Task: estimate the BKS (force field) result for beta-cristobalite SiO$_{2}$ (space group I$\bar{4}$2d) (remark: doubtful).
Answer: cell volume 203.1 Å³, number of formula units Z 4 and volume per atom 16.93 Å³

Q: What does optB86b-vdW give for TaW$_{2}$MoP$_{4}$ (space group P3m1)?
A: The unit cell volume (8 atoms) is 118.5 Å³.

Q: What does r2SCAN give for Ge7S5Se2 (space group R-3m)?
A: The unit cell volume (hexagonal axes, 42 atoms) is 854.5 Å³.

Task: estimate the PBEsol result for BaSn3O4 (space group P-62c).
Answer: volume of the unit cell 300.4 Å³ and number of formula units Z 2

Task: estimate the r2SCAN+D3(BJ) result for In$_{2}$Al$_{4}$N$_{3}$As$_{3}$ (space group P3m1).
Answer: volume of the conventional unit cell 212.1 Å³ and number of atoms in the cell 12

Q: What does PBE give for K$_{2}$Ga$_{3}$ (space group I4/mmm)?
A: The volume of the conventional unit cell (Z = 4) is 574.4 Å³.

Q: What does r2SCAN give for GdCu$_{2}$ScO$_{4}$ (space group P$\bar{3}$m1)?
A: The volume of the unit cell (Z = 1) is 115.1 Å³.

Q: What does r2SCAN give for CsInMo$_{2}$O$_{8}$ (space group P$\bar{3}$m1)?
A: The cell volume is 242.9 Å³ and the number of atoms in the cell is 12.

Task: estimate the optB88-vdW result for Si$_{5}$C$_{3}$ (space group Cm).
Answer: volume of the unit cell 200.3 Å³ and number of atoms in the cell 16

Task: estimate the LDA result for RuCu$_{7}$ (space group P4/mmm).
Answer: unit cell volume (8 atoms) 90.67 Å³ and volume per atom 11.33 Å³

Q: What does PBE give for RbAu (space group Pm$\bar{3}$m)?
A: The volume of the unit cell is 73.82 Å³ and the number of formula units Z is 1.

Q: What does vdW-DF-C09 give for Ni$_{3}$OsAl$_{4}$ (space group Im$\bar{3}$m)?
A: The unit cell volume (Z = 2) is 199.0 Å³.